Computed values

* melt-quenched amorphous Ta2O5, As on the Ta site (As_Ta), mean across sites: HSE06 hybrid DFT (remark: this method missed its lab check; a learned potential made the glass) vertical CTL (+1 → 0) vs. VBM 2.95 eV, energy separation from the vertical +1 → 0 level up to the conduction band edge 1.94 eV, vertical CTL (-1 → 0) vs. VBM 1.26 eV, energy separation from the vertical -1 → 0 level up to the conduction band edge 3.63 eV, vertical CTL (-1 → -2) vs. VBM 3.89 eV, energy separation from the vertical -1 → -2 level up to the conduction band edge 1.00 eV
* Al5Ga5Ag2 in C2/m, monoclinic: r2SCAN meta-GGA (remark: elastically unstable) density 5.49 g/cm3
* Zn3AgIr2 in Cmmm, orthorhombic: r2SCAN meta-GGA reflectance at a wavelength of 450 nm 51 %, reflectance at a wavelength of 550 nm 57 %, reflectance at a wavelength of 633 nm 57 %, reflectance at a wavelength of 650 nm 57 %
* Au2LaB2C in I4/mmm, tetragonal: HSE06 hybrid DFT formation energy per atom -0.25 eV atom⁻¹
* wolframite-type gallium tantalate, O self-interstitial (O_i), at the chemical potential limit most favorable to the defect: r2SCAN with HSE06 band edges E_form at the VBM (q = +2) 1.38 eV, E_form at the VBM (q = +1) 2.26 eV, E_form at the VBM (q = 0) 3.35 eV, E_form at the VBM (q = -1) 6.56 eV, E_form at the VBM (q = -2) 9.26 eV
* Au5CuBi in P4/mmm, Ni substituting for Cu, 1 in 4: DFT (PBEsol) near-Fermi-level density of states (DOS, window half-width ≈ 0.4 eV) 0.420 states/eV per atom
* AgAlGe2O6 in C2/c, interstitial Ge: r2SCAN with HSE06 band edges (remark: further charges may be stable) (+1/0) level relative to the valence band maximum 2.57 eV, (+1/0) level's depth below the conduction band minimum 0.67 eV
* Ta2TiC3 in P-3m1, neutral C vacancy (site 3 of 4), 48-atom cell: DFT (PBEsol) near-Fermi-level density of states (DOS, window half-width ≈ 0.4 eV) 0.309 states/eV per atom
* MgAl2O4 spinel in Fd-3m, +1% uniaxial strain along [110]: HISS calculated electronic band gap 8.28 eV
* arsenic triselenide in P-1, triclinic: r2SCAN+rVV10 highest phonon frequency ω_max 281 cm^-1, DOS-weighted average phonon frequency ωav 145 cm^-1, equivalent Debye temperature for the first phonon frequency moment 279 K, maximum phonon gap width Δω_max 77 cm^-1, zero-point energy correction 27.1 meV per atom, specific heat cv at 298 K 0.306 kJ/(kg K); vs experimental value: As2Se3 (amorphous): Debye temperature 350 K (calorimetric, glass, from Cp-T curves up to Tg, ±50 K, heat capacity curves)
* beryllium silicon nitride in P41212, tetragonal: HSE06 hybrid DFT calculated direct band gap 6.63 eV, density 3.14 g/cm3, E_hull (compound itself excluded from the hull) 28 meV per atom; vs experimental value: BeSiN2 (wurtzite, P63mc): density 3.24 g/cm³ (X-ray density)
* WPtCuO6 in Pc, monoclinic, temperature: 300 K: r2SCAN meta-GGA wavenumber below which vibrational modes carry 50% of the heat current 64 cm^-1, wavenumber below which vibrational modes carry 90% of the heat current 161 cm^-1
* VTiZrS6 in Cm, monoclinic, in the ZrTiVSe6 lattice: r2SCAN+D3(BJ) net spin moment 0.11 Bohr magnetons per atom
* PuTlKCl6 in Cc, monoclinic: r2SCAN+U K-site Vzz 0.72 ×10²¹ V/m², EFG asymmetry parameter η at the K site 0.72, magnitude of CQ(K) 1.06 MHz, highest K NQR frequency 0.572 MHz, Tl-site Vzz 3.51 ×10²¹ V/m², EFG asymmetry parameter η at the Tl site 0.53
* thallium iridate in Imma, orthorhombic: r2SCAN meta-GGA (remark: the magnetic order is undecided) largest atomic magnetic moment 0.52 Bohr magnetons, μ_0M_s 0.16 T, abs(P(EF)) 48 %, magnetic energy difference ΔE = E_other − EFM (lowest-energy other order) 2 meV per magnetic atom
* NiNbTi4 in P4/mmm, tetragonal: r2SCAN meta-GGA average QTAIM atomic volume of Nb 23.2 Å³, average QTAIM atomic volume of Ni 17.6 Å³